First-principles data

PBEsol+D3 gives BiAlF6 in R-3 (remark: doubtful: it relaxed to a cell whose proportions differ from the given one's by over 8%) a unit cell volume (hexagonal axes, 24 atoms) of 311.4 Å³. PBEsol gives strontium lithium germanide (SrLi₄Ge₃) in P4/mmm a unit cell volume of 162.3 Å³, a number of atoms in the cell of 8 and a volume per atom of 20.28 Å³. r2SCAN predicts that GdAlH6 in R-3m has a unit cell volume (hexagonal axes) of 207.1 Å³ and a number of formula units Z of 3. PET-OMat-S (machine-learned potential) predicts that potassium lithium iridium bromide (K₂LiIrBr₆) in P-3m1 has a unit cell volume (Z = 1) of 320.7 Å³. PBEsol predicts that Ni₃Ga intermetallic in Fm-3m has a unit cell volume of 176.3 Å³ and a number of atoms in the cell of 16. r2SCAN+rVV10 predicts that sodium lithium vanadium oxide (NaLi₂V₃O₆) in Cm has a unit cell volume of 205.8 Å³ and a number of formula units Z of 2. r2SCAN gives Heusler Rh2CuSn in Fm-3m a unit cell volume of 233.0 Å³, a number of atoms in the cell of 16 and a volume per atom of 14.56 Å³. AM05 gives Ta in Im-3m a unit cell volume of 35.19 Å³ and a number of atoms in the cell of 2. r2SCAN gives A15 Mo₃Ge in Pm-3n a unit cell volume of 120.0 Å³ and a number of atoms in the cell of 8. PBE predicts that Hf2TiMoSi2 in P21/m has a unit cell volume of 204.0 Å³, a number of formula units Z of 2 and a volume per atom of 17.00 Å³. r2SCAN+rVV10 gives silver gallium selenide (AgGa₄Se₇) in Pmn2₁ a unit cell volume of 639.4 Å³, a number of atoms in the cell of 24 and a volume per atom of 26.64 Å³. r2SCAN gives YScNi2Ga2 in P-3m1 a unit cell volume of 102.2 Å³ and a number of formula units Z of 1. PBEsol gives Al2B2N3Sb in Amm2 a unit cell volume of 226.7 Å³ and a number of formula units Z of 2. MACE-MPA-0 (machine-learned potential) predicts that rubidium lutetium scandium sulfide (Rb₂LuScS₄) in P2/m has a unit cell volume (8 atoms) of 205.0 Å³ and a volume per atom of 25.62 Å³. r2SCAN+D3(BJ) predicts that Mo4S4Se3Te in Pm has a unit cell volume of 236.7 Å³ and a number of atoms in the cell of 12. r2SCAN gives strontium zinc oxide (SrZnO₂) in P4/mmm a unit cell volume of 55.08 Å³ and a number of atoms in the cell of 4. r2SCAN gives arsenolite (As₄O₆) a unit cell volume (Z = 8) of 1412 Å³. PBE predicts that calcium boride (CaB₆) in Pm-3m has a unit cell volume of 71.35 Å³, a number of atoms in the cell of 7 and a volume per atom of 10.19 Å³. r2SCAN gives MgAlCrO₄ spinel in Imma a unit cell volume (Z = 4) of 276.9 Å³. LDA predicts that CsRbScTlCl₆ in F-43m has a unit cell volume (Z = 4) of 1226 Å³ and a volume per atom of 30.65 Å³. r2SCAN+rVV10 predicts that C12H8CuI2N2O4 in P21/c has a unit cell volume of 758.1 Å³, a number of atoms in the cell of 58 and a volume per atom of 13.07 Å³. r2SCAN gives nickel fluoride (NiF₃) in R-3 a unit cell volume (hexagonal axes) of 255.1 Å³ and a number of formula units Z of 6. r2SCAN gives RhNiPd₄ intermetallic in Amm2 a unit cell volume of 172.5 Å³ and a number of atoms in the cell of 12. PET-OMat-S (machine-learned potential) gives zinc sulfide (ZnS) in Pmmn a unit cell volume of 265.1 Å³, a number of atoms in the cell of 12 and a volume per atom of 22.09 Å³.